Computed values

At the r²SCAN level, Mg2TaN3 (Cmc21) shows a conventional cell volume of 316.2 Å³, a number of atoms in the cell of 24 and a volume per atom of 13.18 Å³.

According to r²SCAN, Ti2Ru3Ga (P4/mmm) has a conventional cell volume (6 atoms) of 84.55 Å³.

At the r²SCAN level, rhombohedral PdPtF6 (palladium platinum fluoride) (R-3) shows a conventional cell volume (hexagonal axes) of 317.9 Å³ and a number of atoms in the cell of 24.

According to PBE0, HgPbF6 (R-3) (remark: doubtful: it relaxed to a cell whose proportions differ from the given one's by over 8%) has a conventional cell volume (hexagonal axes) of 434.9 Å³, a number of atoms in the cell of 24 and a volume per atom of 18.12 Å³.

At the rMS-RPBEl level, Sc3BSn (Pm-3m) shows a conventional cell volume of 102.8 Å³ and a number of atoms in the cell of 5.

According to r²SCAN, RuO2 (P42/mnm) has a conventional cell volume (6 atoms) of 62.35 Å³.

At the r²SCAN level, Cu9AuSn2 (P4/mmm) shows a conventional cell volume of 164.4 Å³ and a number of atoms in the cell of 12.

According to CHGNet 0.3.0 (machine-learned potential), cubic K2CoF6 (potassium cobalt fluoride) (Fm-3m) has a conventional cell volume (Z = 4) of 570.9 Å³ and a volume per atom of 15.86 Å³.

According to PET-MAD-S 1.6+D3(BJ) (machine-learned potential), trigonal AsIn3PSb (P3m1) has a conventional cell volume of 174.4 Å³ and a number of atoms in the cell of 6.

According to r²SCAN, hexagonal CaGa2P2 (calcium gallium phosphide) (P6_3/mmc) has a conventional cell volume (10 atoms) of 209.3 Å³ and a volume per atom of 20.93 Å³.

At the r²SCAN+U level, trigonal AcGaNpO6 (actinium gallium neptunium oxide) (P312) shows a conventional cell volume of 134.7 Å³ and a number of formula units Z of 1.

At the HSE level, monoclinic GeLa2SiZn2 (C2/m) shows a conventional cell volume of 549.8 Å³ and a number of formula units Z of 4.

According to BEEF-vdW, rhombohedral La-Ag-Pb-Ga compound La4Ag2PbGa (R-3m) has a conventional cell volume (hexagonal axes, 24 atoms) of 709.8 Å³.

According to GGA-PBEsol, tetragonal Cs2InH5 (cesium indium hydride) (P4/mmm) has a conventional cell volume of 167.5 Å³ and a number of atoms in the cell of 8.

At the PET-OMat-S (machine-learned potential) level, orthorhombic CdZnS2 (cadmium zinc sulfide) (Pmn2_1) shows a conventional cell volume (8 atoms) of 183.8 Å³ and a volume per atom of 22.98 Å³.

According to r²SCAN, LiZn2AlO4 (I-42m) has a conventional cell volume of 174.9 Å³ and a number of formula units Z of 2.

At the HSE level, orthorhombic Al2S3 (aluminum sulfide) (Pbcn) shows a conventional cell volume (20 atoms) of 333.9 Å³.

According to r²SCAN, orthorhombic Li-Mn-Pt compound LiMn3Pt (P2_12_12_1) has a conventional cell volume (20 atoms) of 292.4 Å³.

At the HSE level, rhombohedral CdInSbTe (R3m) shows a conventional cell volume (hexagonal axes) of 421.8 Å³, a number of atoms in the cell of 12 and a volume per atom of 35.15 Å³.

At the r²SCAN level, orthorhombic Au2InGaO4 (gold indium gallium oxide) (Pmma) shows a conventional cell volume of 213.6 Å³ and a number of formula units Z of 2.

At the SevenNet-l3i5 (machine-learned potential) level, tetragonal Mg2TiMnO6 (magnesium titanium manganese oxide) (P4/mmm) (remark: not the ground state) shows a conventional cell volume (Z = 1) of 109.3 Å³.

At the r²SCAN level, Zn4Ga6AlIn5 (C2/m) shows a conventional cell volume of 622.4 Å³, a number of formula units Z of 2 and a volume per atom of 19.45 Å³.

At the EAM (force field) level, monoclinic Fe-Ni compound Fe4Ni (C2/m) shows a conventional cell volume (10 atoms) of 113.5 Å³ and a volume per atom of 11.35 Å³.

According to r²SCAN, SrCu2O2 (I41/amd) has a conventional cell volume (20 atoms) of 293.0 Å³.